Crystal; Space group; Theory; Result
F6NiPt; R-3; r2SCAN; volume of the conventional unit cell (hexagonal axes, 24 atoms) 285.3 Å³
SiGa; I-4m2; WC; "volume of the conventional unit cell 67.50 Å³; number of atoms in the cell 4; volume per atom 16.88 Å³"
Ba2GaPd4Zn3; P-4m2; SevenNet-0 (machine-learned potential); "volume of the conventional unit cell 218.5 Å³; number of atoms in the cell 10"
CuLa2S5Sb; Ima2; PBEsol; "volume of the conventional unit cell 739.5 Å³; number of atoms in the cell 36; volume per atom 20.54 Å³"
PdS8SrV2; P-3; PBEsol; "volume of the conventional unit cell 247.2 Å³; number of formula units Z 1"
B2 IK; -; PBE; volume of the conventional unit cell (Z = 1) 82.04 Å³
Ca3PSb; Pm-3m; r2SCAN+rVV10; "volume of the conventional unit cell 153.5 Å³; number of formula units Z 1"
Mg3ZnSe4; Pm-3m; PBEsol; "volume of the conventional unit cell 159.7 Å³; number of formula units Z 1"
A15 W; -; HSE06; "volume of the conventional unit cell 128.4 Å³; number of atoms in the cell 8"
PdPt3S4; C2/m; PET-MAD-S 1.6 (machine-learned potential); "volume of the conventional unit cell 272.4 Å³; number of formula units Z 2"
CrFe3O6; Cm; r2SCAN+U; volume of the conventional unit cell (40 atoms) 438.4 Å³
AuLaO2; P2/c; HSE06; "volume of the conventional unit cell 146.1 Å³; number of atoms in the cell 8"